Computed values

## rhombohedral MgHfO3 [R3c]
r²SCAN results
band edge's slope at 300 K (conduction edge at a fixed lattice): -0.49 meV/K
band edge's zero point shift (conduction edge at a fixed lattice): -293 meV
band edge's shift at 300 K (conduction edge at a fixed lattice): -371 meV

## wurtz-kesterite Ag2ZnSiS4
r²SCAN results
band edge's slope at 300 K (valence edge at a fixed lattice): 0.17 meV/K
band edge's zero point shift (valence edge at a fixed lattice): 53 meV
band edge's shift at 300 K (valence edge at a fixed lattice): 85 meV

## orthorhombic Cu2ZnSnS4 [Pmn2_1]
r²SCAN results
band edge's slope at 300 K (valence edge at a fixed lattice): -0.03 meV/K
band edge's zero point shift (valence edge at a fixed lattice): 13 meV
band edge's shift at 300 K (valence edge at a fixed lattice): 2 meV

## Sr2CaO3 [P-3m1]
r²SCAN results
band edge's slope at 300 K (valence edge at a fixed lattice): 0.30 meV/K
band edge's zero point shift (valence edge at a fixed lattice): 234 meV
band edge's shift at 300 K (valence edge at a fixed lattice): 273 meV